{"compound": "monoclinic (O2)Mn2F9", "space_group": "C2/c", "method": "r2SCAN+U+rVV10", "distance to the convex hull [meV/atom]": 0.0, "calculated density [g/cm^3]": 3.31}
{"compound": "tetragonal Y4Ni3Ru", "space_group": "P4/mmm", "method": "r2SCAN", "real part of the dielectric constant at a wavelength of 633 nm": -2.7, "imaginary part of the relative permittivity at 633 nm": 12}
{"compound": "orthorhombic Li2Ca3N6", "space_group": "Pmma", "method": "r2SCAN", "electron count per formula unit in the interstitial region": 0.37}
{"compound": "Pd2ZrSi", "space_group": "Cmcm", "method": "r2SCAN", "modulus of rigidity (G) [GPa]": 71.7, "Young's modulus of elasticity [GPa]": 190, "ν": 0.32, "calculated density [g/cm^3]": 8.60, "K [GPa]": 179, "elastic anisotropy index Aᵁ": 0.39}
{"compound": "Co2PtSi4", "space_group": "R-3m", "method": "r2SCAN", "mean atoms-in-molecules (AIM) charge on Co [e]": -0.82, "mean atoms-in-molecules (AIM) charge on Pt [e]": -1.04, "mean atoms-in-molecules (AIM) charge on Si [e]": 0.67}
{"compound": "monoclinic K2CeBr4Cl2", "space_group": "C2/m", "method": "r2SCAN+rVV10", "distance to the convex hull [meV/atom]": 25, "cohesive energy E_c [eV atom⁻¹]": 3.67, "calculated density [g/cm^3]": 3.44}
{"compound": "triclinic InCr(BF4)F2", "space_group": "P1", "method": "HSE06", "electronic contribution to the dielectric constant": 2.42, "refr. index": 1.55, "linear birefringence": 0.161, "below-gap reflectance": 0.047, "high-frequency polarizability α_∞ [Å³ per formula unit]": 11.3}
{"compound": "hexagonal KAlPH", "space_group": "P6_3mc", "system": "constrained to the RbAlPH lattice", "method": "PBEsol", "mean nearest-neighbour distance [Å]": 2.114, "mean K-site bond distance (CN = 3) [Å]": 2.664}
{"compound": "CaHfSi2O7", "space_group": "C2", "method": "r2SCAN", "remark": "signs depend on the cell's orientation", "r12 Pockels coefficient [pm/V]": -0.24, "r61 Pockels coefficient [pm/V]": 0.01}
{"compound": "tetragonal Zn2SnO4", "space_group": "P4_122", "system": "N_O, 8d site (0.26, 0.48, 0.99)", "method": "r2SCAN with HSE06 band edges", "emission linewidth at room temperature for hole capture by the -1 charge state [eV]": 0.48}
{"compound": "hexagonal GaN(10-10) with an orthorhombic YGe(001) overlayer", "method": "r2SCAN+rVV10", "remark": "this method failed a lab check: work of separation", "W_sep [J m-2]": 2.44}
{"compound": "tetragonal V2NiRh5", "space_group": "I4/mmm", "method": "r2SCAN", "density of states at the Fermi energy [per eV per atom]": 0.59}
{"compound": "an amorphous solid of 43.1% SiO2, 56.9% PbO by moles", "method": "r2SCAN+rVV10", "remark": "a learned potential made the glass; this method failed its lab check; its conductivities tend to be low", "thermal conductivity at room temperature from Allen-Feldman theory [W/(m K)]": 0.391, "thermal diffusivity κ/(ρc) at room temperature [mm²/s]": 0.217}
{"compound": "tetragonal Mo4Fe4Si7", "space_group": "I4/mmm", "method": "PBEsol+DMFT at 600 K with a fixed double counting", "percentage of magnetic-ion-derived states at the poorer edge of the DMFT gap E_g, reported as 0 if E_g is zero or set by a wide band [%]": 0.00}
{"compound": "Ti2Co2PdAl5", "space_group": "P4/mbm", "method": "r2SCAN", "elastic constant C11 [GPa]": 185, "elastic constant C12 [GPa]": 157, "elastic constant C13 [GPa]": 97.7, "elastic constant C33 [GPa]": 268, "elastic constant C44 [GPa]": 100, "elastic constant C66 [GPa]": 80.6}
{"compound": "monoclinic RbSc2Cl6", "space_group": "C2/m", "method": "r2SCAN+rVV10", "hole eff. mass (b direction) [m0]": 5.8, "effective mass of holes in the [10−1] direction [m0]": 15}
{"compound": "Hf5TiRh4", "space_group": "P4/mmm", "method": "r2SCAN", "remark": "metallic, and in good metals electrons carry most of the heat", "bulk modulus divided by modulus of rigidity": 3.08, "v_l [km s⁻¹]": 4.33, "transverse speed of sound [km s⁻¹]": 2.06, "average acoustic velocity [km s⁻¹]": 2.32, "characteristic Debye temperature Θ [K]": 265, "minimum lattice thermal conductivity [W/(m K)]": 0.69}
{"compound": "lacunar spinel GaTi4S8", "method": "r2SCAN", "magnitude of C_Q(Ti) [MHz]": 10.7, "highest Ti NQR frequency [MHz]": 2.30}
{"compound": "glassy Ga10Ge25Se65", "method": "r2SCAN+rVV10", "remark": "a learned potential made the glass", "mass density (ρ) [g/cm^3]": 4.31}
{"compound": "La3ZnAlS7", "space_group": "P63", "system": "electrons", "method": "HSE06 + SOC", "thermoelectric power at 600 K and a carrier density of 1e+18 cm⁻³ [μV K⁻¹]": -651, "thermoelectric power at 600 K and a carrier density of 1e+19 cm⁻³ [μV K⁻¹]": -453, "thermoelectric power at 600 K and a carrier density of 1e+20 cm⁻³ [μV K⁻¹]": -256, "thermoelectric power at 600 K and a carrier density of 1e+21 cm⁻³ [μV K⁻¹]": -78}
{"compound": "cubic TaW2Ru", "space_group": "Fm-3m", "system": "constrained to the TaW2Ag lattice", "method": "HSE06", "calculated band gap E_g [eV]": 0.00}
{"compound": "orthorhombic BaFeGaO4", "space_group": "Cmc2_1", "method": "r2SCAN", "net spin moment [Bohr magnetons per atom]": 0.00}
{"compound": "SrNi2F6", "space_group": "P-31m", "system": "Cu substituting for Ni, 1 in 6", "method": "HSE12s", "calculated energy gap between occupied and unoccupied states [eV]": 6.536, "total magnetization of the cell [μ_B]": 11, "largest local spin magnetic moment μ_spin [μ_B]": 1.834}
{"compound": "monoclinic C4HBr2NO2", "space_group": "P2_1/c", "method": "HSE06", "calculated lowest direct bandgap [eV]": 2.97, "calculated SOC-corrected band gap [eV]": 2.95}
{"compound": "monoclinic Cs2YSbTe4", "space_group": "P2/m", "method": "r2SCAN", "frequency of the lowest Γ-point optical mode (negative values denote imaginary frequencies) [cm⁻¹]": 31.32, "mean clamped-ion dielectric constant": 8.027, "n_avg (long-wavelength limit, mean over directions)": 2.833}
{"compound": "rhombohedral TlTbSe2", "space_group": "R-3m", "system": "holes", "method": "r2SCAN + SOC", "thermoelectric power at room temperature and a carrier density of 1e+18 cm⁻³ [μV K⁻¹]": 335, "thermoelectric power at room temperature and a carrier density of 1e+19 cm⁻³ [μV K⁻¹]": 154, "thermoelectric power at room temperature and a carrier density of 1e+20 cm⁻³ [μV K⁻¹]": 45}
{"compound": "tetragonal Sc2WO6", "space_group": "P4_2/mnm", "system": "F_O, 4f position, fractional coordinates 0.29, 0.29, 0", "method": "r2SCAN with HSE06 band edges", "remark": "further charges may be stable", "no. of unpaired electrons for defect charge +1": 0.00, "no. of unpaired electrons for defect charge 0": 1}
{"compound": "orthorhombic BiIn2TaO8", "space_group": "Cmmm", "method": "r2SCAN", "distance to the convex hull [meV/atom]": 69, "cohesive energy E_c [eV atom⁻¹]": 5.06, "calculated density [g/cm^3]": 8.06, "SOC-corrected formation energy [eV atom⁻¹]": -1.876}
{"compound": "defect chalcopyrite ZnAl2Te4", "method": "Boltzmann equation in the hybrid HSE06", "wave-like tunneling fraction of κ_L at room temperature from the Boltzmann transport equation with HSE06 [%]": 0.62, "lattice thermal conductivity anisotropy ratio κ_max/κ_min at room temperature (BTE, HSE06)": 1.14, "lowest principal lattice thermal conductivity (LTC) at room temperature from an HSE06 phonon BTE calculation [W/(m K)]": 5.57, "mean fractional phonon linewidth ⟨Γ/ω⟩ at room temperature from HSE06 [%]": 0.8, "directionally averaged HSE06 κ_L at room temperature [W/(m K)]": 5.82}
{"compound": "orthorhombic BaMg2MnTe4", "space_group": "Cmcm", "method": "HSE06", "calculated lowest direct bandgap [eV]": 1.79, "calculated SOC-corrected band gap [eV]": 1.65}
{"compound": "trigonal Cr4Zn2CAs", "space_group": "P-3m1", "method": "HISS", "remark": "doubtful", "atomic volume [Å³/atom]": 15.5}
{"compound": "monoclinic CsNpTe2Cl", "space_group": "P2_1/m", "method": "r2SCAN+rVV10", "m_e* [m0]": 9.00}